Simulation summary

crystal & symmetry & theory & remark & result \\
\hline
BeSiAs$_2$ & Pna2$_1$ & HSE06 hybrid DFT & - & unit cell volume (16 atoms) 301.8 Å³ \\
SnRb$_2$Te$_5$ & I4/mcm & r²SCAN+rVV10 & - & unit cell volume 1168 Å³; number of atoms in the cell 32 \\
Sn$_3$Si & P-4m2 & GFN1-xTB (tight binding) & - & unit cell volume 122.5 Å³; number of formula units Z 1; volume per atom 30.64 Å³ \\
NpAsTe & P4/nmm & SevenNet-l3i5 (machine-learned potential) & - & unit cell volume (Z = 2) 150.6 Å³ \\
Sn$_2$VS$_3$Se$_3$ & P3m1 & PBE+D3(BJ) & - & unit cell volume 197.9 Å³; number of atoms in the cell 9 \\
V$_8$Cd$_5$Li$_4$O$_{27}$ & P3 & r2SCAN meta-GGA & - & unit cell volume (Z = 1) 477.8 Å³ \\
TlBaBiTeO6 & F-43m & r²SCAN+rVV10 & - & unit cell volume (Z = 4) 610.0 Å³ \\
NaCl-type CaTe & - & MS2 & - & unit cell volume 259.6 Å³; number of formula units Z 4 \\
Cr$_4$FeLiSe$_8$ & F-43m & r2SCAN meta-GGA & - & unit cell volume 1166 Å³; number of atoms in the cell 56; volume per atom 20.82 Å³ \\
MoTiP$_2$ & P6$_3$/mmc & DFT (PBEsol) & - & unit cell volume 114.9 Å³; number of formula units Z 2; volume per atom 14.36 Å³ \\
Cu$_3$HgO$_6$H$_6$Cl$_2$ & R-3m & r2SCAN meta-GGA & - & unit cell volume (hexagonal axes) 618.8 Å³; number of atoms in the cell 54 \\
ScCuBa$_2$O$_3$Te & P4/nmm & r²SCAN+rVV10 & - & unit cell volume (16 atoms) 301.3 Å³ \\
AuCuPtTi & I-4m2 & EAM (force field) & doubtful: it relaxed to a cell whose proportions differ from the given one's by over 8% & unit cell volume (8 atoms) 121.5 Å³; volume per atom 15.19 Å³ \\
In$_4$AuCu & P4/mmm & r²SCAN+rVV10 & - & unit cell volume 131.0 Å³; number of formula units Z 1 \\
FeTi & Pm-3m & DFT (PBEsol) & - & unit cell volume (2 atoms) 24.70 Å³ \\
Sc$_2$KF$_7$ & Cmmm & mBEEF & - & unit cell volume (20 atoms) 288.8 Å³ \\
CaSe & P63/mmc & B1WC & - & unit cell volume (Z = 2) 102.9 Å³; volume per atom 25.73 Å³ \\
V$_2$SbO$_6$ & P4$_2$/mnm & r²SCANh & - & unit cell volume 188.5 Å³; number of formula units Z 2; volume per atom 10.47 Å³ \\
InRu$_2$Sb$_5$ & P4/mmm & r²SCAN+rVV10 & - & unit cell volume 190.9 Å³; number of formula units Z 1 \\
Al$_2$NiSc & Cmcm & r2SCAN meta-GGA & - & unit cell volume 252.2 Å³; number of formula units Z 4 \\
IrSc$_6$O$_{12}$ & R-3 & r²SCAN+D3(BJ) & - & unit cell volume (hexagonal axes, 57 atoms) 638.3 Å³ \\
NiCdMg$_3$Ca$_2$S$_7$ & R-3m & r2SCAN meta-GGA & - & unit cell volume (hexagonal axes) 1591 Å³; number of formula units Z 6; volume per atom 18.94 Å³ \\
Ga$_5$H$_9$ & I4mm & HSE06+D3 & doubtful: two programs disagree under rev-vdW-DF2 & unit cell volume 486.1 Å³; number of atoms in the cell 28; volume per atom 17.36 Å³ \\
AlCrMgO$_4$ spinel & Imma & PET-OMat-S (machine-learned potential) & doubtful: it relaxed to a cell whose proportions differ from the given one's by over 8% & unit cell volume 288.3 Å³; number of atoms in the cell 28 \\
Bi2Ga4O8(O2) & Pnma & r²SCAN+rVV10 & - & unit cell volume (64 atoms) 800.0 Å³ \\
PtCaF$_6$ & R-3 & PW91 & - & unit cell volume (hexagonal axes) 387.6 Å³; number of atoms in the cell 24 \\
In & Pm-3m & DFT (PBEsol) & - & unit cell volume 27.34 Å³; number of atoms in the cell 1 \\
GaInS$_3$ & Cmc2$_1$ & HSE06+D3 & - & unit cell volume 451.3 Å³; number of formula units Z 4; volume per atom 22.56 Å³ \\
CdHg5Se2Te4 & Cm & r²SCAN+D3(BJ) & - & unit cell volume (24 atoms) 786.4 Å³ \\
SrB$_2$S$_4$ & R-3 & DFT (PBEsol) & - & unit cell volume (hexagonal axes) 1367 Å³; number of formula units Z 9 \\
WTa$_2$N$_3$ & P-62m & DFT (PBEsol) & - & unit cell volume 66.35 Å³; number of formula units Z 1 \\
YGaAl2N4 & Pmm2 & GAM & - & unit cell volume 101.8 Å³; number of formula units Z 1 \\